| Compound | Symmetry | Functional | Result |
|---|---|---|---|
| NiSiZr2 | P2_1/m, No. 11 | r2SCAN meta-GGA | volume of the conventional unit cell 139.8 Å³; number of atoms in the cell 8 |
| Cl3LiMn | R-3, No. 148 | SevenNet-0 (machine-learned potential) | volume of the conventional unit cell (hexagonal axes) 634.3 Å³; number of formula units Z 6 |